Crystal  Symmetry  Theory  Result  lab value
CrAlGe  Fdd2, #43  r²SCAN  energy above the convex hull 108 meV/atom; cohesive energy 3.70 eV atom⁻¹; total DOS at the Fermi energy 0.39 per eV per atom; γ_band 2.79 mJ/(mol K²); mass density 5.70 g/cm³  -
Cu3Au-type PaIr₃  -  r²SCAN  energy above the convex hull 0.0 meV/atom; cohesive energy 7.83 eV atom⁻¹; total DOS at the Fermi energy 0.42 per eV per atom; γ_band 4.00 mJ/(mol K²); mass density 20 g/cm³; ΔH_f (incl. SOC) -0.917 eV atom⁻¹  -
Ti₄C₂SbTe  P-6m2, #187  r²SCAN  energy above the convex hull 63 meV/atom; cohesive energy 5.64 eV atom⁻¹; total DOS at the Fermi energy 0.51 per eV per atom; γ_band 9.68 mJ/(mol K²); mass density 6.42 g/cm³; ΔH_f (incl. SOC) -0.793 eV atom⁻¹  -
YFe₂Ga  Pmma, #51  r²SCAN  energy above the convex hull 87 meV/atom; cohesive energy 4.37 eV atom⁻¹; total DOS at the Fermi energy 0.53 per eV per atom; γ_band 5.00 mJ/(mol K²); mass density 6.55 g/cm³  -
GdTiGe  P4/nmm, #129  r²SCAN  energy above the convex hull 6 meV/atom; cohesive energy 4.99 eV atom⁻¹; total DOS at the Fermi energy 0.34 per eV per atom; γ_band 2.40 mJ/(mol K²); mass density 7.17 g/cm³  -
Sc₃Ga₃Si  Imm2, #44  r²SCAN  energy above the convex hull 70 meV/atom; cohesive energy 4.26 eV atom⁻¹; total DOS at the Fermi energy 0.54 per eV per atom; γ_band 8.96 mJ/(mol K²); mass density 4.67 g/cm³  -
Ba2SrAg6  P6/mmm  r²SCAN  energy above the convex hull 10 meV/atom; cohesive energy 2.84 eV atom⁻¹; total DOS at the Fermi energy 0.34 per eV per atom; γ_band 7.29 mJ/(mol K²); mass density 6.47 g/cm³  -
Ba₂Cu₂Al  R-3m, #166  r2SCAN+rVV10  energy above the convex hull 2 meV/atom; cohesive energy 3.46 eV atom⁻¹; total DOS at the Fermi energy 0.53 per eV per atom; γ_band 6.25 mJ/(mol K²); mass density 4.67 g/cm³  -
BaCaSb  P4/nmm, #129  r2SCAN+rVV10  energy above the convex hull 71 meV/atom; cohesive energy 3.50 eV atom⁻¹; total DOS at the Fermi energy 0.36 per eV per atom; γ_band 2.55 mJ/(mol K²); mass density 4.49 g/cm³; ΔH_f (incl. SOC) -1.086 eV atom⁻¹  -
Y8PtIn3  P63mc  r²SCAN  energy above the convex hull 0.0 meV/atom; cohesive energy 4.46 eV atom⁻¹; total DOS at the Fermi energy 0.49 per eV per atom; γ_band 13.9 mJ/(mol K²); mass density 6.18 g/cm³; ΔH_f (incl. SOC) -0.644 eV atom⁻¹  -
Hf4V2Ga3C3  C2/c  r²SCAN  energy above the convex hull 31 meV/atom; cohesive energy 6.26 eV atom⁻¹; total DOS at the Fermi energy 0.37 per eV per atom; γ_band 10.6 mJ/(mol K²); mass density 10.12 g/cm³; ΔH_f (incl. SOC) -0.744 eV atom⁻¹  -
Hf₄InAlC₂  P-6m2, #187  r²SCAN  energy above the convex hull 26 meV/atom; cohesive energy 6.63 eV atom⁻¹; total DOS at the Fermi energy 0.25 per eV per atom; γ_band 4.64 mJ/(mol K²); mass density 10.7 g/cm³; ΔH_f (incl. SOC) -0.797 eV atom⁻¹  -
Sr2Y2Sn2S  I4/mmm  r²SCAN  energy above the convex hull 87 meV/atom; cohesive energy 4.28 eV atom⁻¹; total DOS at the Fermi energy 0.18 per eV per atom; γ_band 2.94 mJ/(mol K²); mass density 4.51 g/cm³; ΔH_f (incl. SOC) -1.235 eV atom⁻¹  -
Ca₃Pd₄Zn₂  C2/m, #12  r²SCAN  energy above the convex hull 37 meV/atom; cohesive energy 3.51 eV atom⁻¹; total DOS at the Fermi energy 0.37 per eV per atom; γ_band 7.83 mJ/(mol K²); mass density 6.01 g/cm³  -
YGaCl  P-3m1, #164  r2SCAN+rVV10  energy above the convex hull 0.0 meV/atom; cohesive energy 4.53 eV atom⁻¹; total DOS at the Fermi energy 0.16 per eV per atom; γ_band 1.14 mJ/(mol K²); mass density 4.50 g/cm³  -
Mg₂IrAg₂  I4/mmm, #139  r²SCAN  energy above the convex hull 4 meV/atom; cohesive energy 3.51 eV atom⁻¹; total DOS at the Fermi energy 0.28 per eV per atom; γ_band 3.25 mJ/(mol K²); mass density 9.22 g/cm³; ΔH_f (incl. SOC) -0.241 eV atom⁻¹  -
Zr2Ru5AlB2  P4/mbm  r²SCAN  energy above the convex hull 0.0 meV/atom; cohesive energy 6.61 eV atom⁻¹; total DOS at the Fermi energy 0.54 per eV per atom; γ_band 12.8 mJ/(mol K²); mass density 9.19 g/cm³  -
Cu2RhBr6  C2/m  r2SCAN+rVV10  energy above the convex hull 25 meV/atom; cohesive energy 3.01 eV atom⁻¹; total DOS at the Fermi energy 0.55 per eV per atom; γ_band 11.70 mJ/(mol K²); mass density 5.49 g/cm³  -
Nb12IrAl3  Pmmm  r²SCAN  energy above the convex hull 10 meV/atom; cohesive energy 6.26 eV atom⁻¹; total DOS at the Fermi energy 0.97 per eV per atom; γ_band 36.5 mJ/(mol K²); mass density 8.33 g/cm³; ΔH_f (incl. SOC) -0.316 eV atom⁻¹  -
Y₆RhP₂S₃  C2/m, #12  r²SCAN  energy above the convex hull 60 meV/atom; cohesive energy 5.71 eV atom⁻¹; total DOS at the Fermi energy 0.44 per eV per atom; γ_band 12.5 mJ/(mol K²); mass density 4.94 g/cm³  -
Pt₂Cu₅  C2/c, #15  r²SCAN  energy above the convex hull 45 meV/atom; cohesive energy 4.52 eV atom⁻¹; total DOS at the Fermi energy 0.32 per eV per atom; γ_band 5.25 mJ/(mol K²); mass density 13.22 g/cm³; ΔH_f (incl. SOC) -0.108 eV atom⁻¹  -
sulphotsumoite (Bi₃Te₂S)  -  r2SCAN+rVV10  energy above the convex hull 53 meV/atom; cohesive energy 2.85 eV atom⁻¹; total DOS at the Fermi energy 0.03 per eV per atom; γ_band 0.36 mJ/(mol K²); mass density 7.82 g/cm³; ΔH_f (incl. SOC) -0.157 eV atom⁻¹  density = 8.13 g/cm³ (sulphotsumoite, calculated from cell, X-ray)
Pd₆Ag₅As  Immm, #71  r²SCAN  energy above the convex hull 1 meV/atom; cohesive energy 3.66 eV atom⁻¹; total DOS at the Fermi energy 0.27 per eV per atom; γ_band 7.6 mJ/(mol K²); mass density 10.86 g/cm³  -
Ca₃PdGa₃Ge₂  P-62m, #189  r²SCAN  energy above the convex hull 18 meV/atom; cohesive energy 3.64 eV atom⁻¹; total DOS at the Fermi energy 0.27 per eV per atom; γ_band 5.67 mJ/(mol K²); mass density 5.30 g/cm³  -
Ba₈P₅  C2/m, #12  r2SCAN+rVV10  energy above the convex hull 98 meV/atom; cohesive energy 3.85 eV atom⁻¹; total DOS at the Fermi energy 0.21 per eV per atom; γ_band 6.5 mJ/(mol K²); mass density 3.66 g/cm³  -
CaCu₂Zn₂  I4/mmm, #139  r²SCAN  energy above the convex hull 63 meV/atom; cohesive energy 2.72 eV atom⁻¹; total DOS at the Fermi energy 0.44 per eV per atom; γ_band 5.20 mJ/(mol K²); mass density 5.69 g/cm³  -
ScHfZr₁₄  Amm2, #38  r²SCAN  energy above the convex hull 79 meV/atom; cohesive energy 5.57 eV atom⁻¹; total DOS at the Fermi energy 0.97 per eV per atom; γ_band 36.6 mJ/(mol K²); mass density 6.69 g/cm³; ΔH_f (incl. SOC) 0.061 eV atom⁻¹  -
ZrCu₅Zn₇  Imm2, #44  r²SCAN  energy above the convex hull 9 meV/atom; cohesive energy 2.90 eV atom⁻¹; total DOS at the Fermi energy 0.46 per eV per atom; γ_band 14.2 mJ/(mol K²); mass density 8.16 g/cm³  -
SrPt6B2  P6/mmm  r²SCAN  energy above the convex hull 0.0 meV/atom; cohesive energy 5.98 eV atom⁻¹; total DOS at the Fermi energy 0.28 per eV per atom; γ_band 5.94 mJ/(mol K²); mass density 14.07 g/cm³; ΔH_f (incl. SOC) -0.573 eV atom⁻¹  -
Sc₅Ti₃N₈  R-3m, #166  r²SCAN  energy above the convex hull 4 meV/atom; cohesive energy 6.62 eV atom⁻¹; total DOS at the Fermi energy 0.27 per eV per atom; γ_band 10.2 mJ/(mol K²); mass density 4.73 g/cm³  -
Sc₂CoIr  Fm-3m, #225  r²SCAN  energy above the convex hull 0.0 meV/atom; cohesive energy 5.74 eV atom⁻¹; total DOS at the Fermi energy 0.27 per eV per atom; γ_band 2.52 mJ/(mol K²); mass density 8.77 g/cm³; ΔH_f (incl. SOC) -0.753 eV atom⁻¹  -
CeThPt₆  P4/mmm, #123  r²SCAN  energy above the convex hull 3 meV/atom; cohesive energy 6.58 eV atom⁻¹; total DOS at the Fermi energy 0.63 per eV per atom; γ_band 12.00 mJ/(mol K²); mass density 17.45 g/cm³; ΔH_f (incl. SOC) -1.037 eV atom⁻¹  -